1. MoNb2S10W [P-4m2]: DFT (r2SCAN) conventional cell volume (14 atoms) 361.2 Å³
2. Co4FeNi3 [R3m]: MEAM (force field) conventional cell volume (hexagonal axes) 266.7 Å³, number of formula units Z 3
3. CaNiO3 [R-3c]: DFT (r2SCAN) conventional cell volume (hexagonal axes) 301.2 Å³, number of formula units Z 6, volume per atom 10.04 Å³
4. ClFZr [P63/mmc]: MACE-MPA-0 (machine-learned potential) conventional cell volume (Z = 2) 140.5 Å³
5. AlBiHNa [P63mc]: DFT (r2SCAN) conventional cell volume (Z = 2) 188.4 Å³
6. Sc3Bi2N2 [R-3m]: DFT (r2SCAN) conventional cell volume (hexagonal axes, Z = 3) 397.7 Å³
7. In11Ni6Pr5 [Cmmm]: DFT (PBE) conventional cell volume 963.2 Å³, number of atoms in the cell 44, volume per atom 21.89 Å³
8. AlNi3 [Fm-3m]: DFT (PBEsol) conventional cell volume 175.3 Å³, number of atoms in the cell 16
9. AuIn5La [P4/mmm]: DFT (r2SCAN) conventional cell volume 179.4 Å³, number of atoms in the cell 7
10. SSc2Se [R-3m]: SCAN conventional cell volume (hexagonal axes, 12 atoms) 228.3 Å³
11. Co5Fe3 [I4/mmm]: MEAM (force field) (remark: doubtful: it relaxed to a cell whose proportions differ from the given one's by over 8%) conventional cell volume 183.4 Å³, number of formula units Z 2
12. GeNTi3 [Cmcm]: DFT (r2SCAN) conventional cell volume 267.4 Å³, number of atoms in the cell 20
13. AsHfMn [Pnma]: DFT (r2SCAN) conventional cell volume (12 atoms) 191.2 Å³
14. TaNi2Al3 [P4/mmm]: PET-OMat-S (machine-learned potential) conventional cell volume 81.40 Å³, number of formula units Z 1
15. Ag2LiRbTe2 [P-3m1]: optB88-vdW conventional cell volume (6 atoms) 169.0 Å³, volume per atom 28.17 Å³
16. Ba3GaGe3 [Imm2]: DFT (r2SCAN) conventional cell volume 431.1 Å³, number of formula units Z 2
17. Co2GeLaN [Cmcm]: MACE-MPA-0 (machine-learned potential) conventional cell volume 285.4 Å³, number of formula units Z 4
18. Ga4Pb [I4/m]: PBEsol+D3(BJ) conventional cell volume (10 atoms) 193.7 Å³
19. B2Ga5InSb8 [R3m]: DFT (PBEsol) conventional cell volume (hexagonal axes) 1270 Å³, number of formula units Z 3, volume per atom 26.46 Å³
20. Al5As6In [C222]: r2SCAN+SOC conventional cell volume (24 atoms) 568.8 Å³
21. fcc Mo: DFT (PBE) conventional cell volume (4 atoms) 63.93 Å³, volume per atom 15.98 Å³
22. BiSe2 [C2/m]: r2SCAN+D4 conventional cell volume 675.8 Å³, number of formula units Z 8
23. CoIr3 [I4/mmm]: DFT (PBEsol) conventional cell volume (Z = 2) 105.4 Å³
24. Al8PtY2 [P4/mmm]: DFT (r2SCAN) conventional cell volume 204.3 Å³, number of formula units Z 1